Simulation summary

We ran DFT (r2SCAN) on hexagonal Hf5Mg3B8 [P-6m2] (plane: (0 0 1), along: 1 0 0) and found that its ideal strength τ_max for (001)[100] shear is 2.5 GPa and its critical shear strain γ_c at peak stress is 5 %.